DFT results

## Na2MnTi2Se6 in C2/m
DFT-r2SCAN results
Na-site V_zz: -0.33 ×10²¹ V/m²
Na quadrupolar asymmetry parameter η_Q: 0.12
modulus of the sodium nuclear quadrupole coupling e²Qq/h: 0.830 MHz
highest zero-field quadrupole resonance frequency of the Na nuclei: 0.416 MHz
Mn-site V_zz: -0.74 ×10²¹ V/m²
Mn quadrupolar asymmetry parameter η_Q: 0.87

## Zn2Fe7O12 in No. 141
r2SCAN+U results
Zn-site V_zz: -0.36 ×10²¹ V/m²
Zn quadrupolar asymmetry parameter η_Q: 0.56
modulus of the zinc nuclear quadrupole coupling e²Qq/h: 1.07 MHz
highest zero-field quadrupole resonance frequency of the Zn nuclei: 0.304 MHz

## Mg3SSe2 in No. 71, (001) face, slab thickness = 11.4 Å
DFT-r2SCAN results
E_vac − E_CBM: 3.38 eV

## plutonium monosulfide in No. 166
DFT-r2SCAN results
Re(ε) at 633 nm: -2.3
dielectric loss factor ε″ at 633 nm wavelength: 14

## La5BiTe4 in I4/mmm
PBEsol+SOC results
(1/ρ)(dρ/dT) at 300 K: 0.34 % per K
electrical resistivity at 77 K: 5.7 micro-ohm cm
lowest 8 nm nanowire resistivity among the three axes at 300 K: 43 micro-ohm cm
current-weighted carrier mean free path ℓ (300 K): 6.9 nm
Drude scattering time τ at 300 K: 11 fs
electron thermal conductivity k_e at 300 K (WF law): 27 W m-1 K-1

## Mg4Ir2GaSi in No. 187
DFT-r2SCAN results
ε_2 at 3 eV excluding the intraband (Drude) term: 8.5
ε_2 at 5 eV excluding the intraband (Drude) term: 8.3

## TaCuAu4 in No. 123
DFT-r2SCAN results
NN Cu–Au separation: 2.67 angstrom
NN Ta–Au separation: 2.85 angstrom

## C12H20Cl8N2Ni3O2 in No. 2
r2SCAN+rVV10 results
conduction-band density-of-states effective mass: 10 m0
effective density of states in the conduction band at 300 K: 8.4e+20 per cm³
energy offset of the next same-spin conduction band: 0.11 eV
m_h*: 44 m0
density-of-states mass m_d* for holes: 12 m0
valence-band effective DOS at 300 K: 1.1e+21 per cm³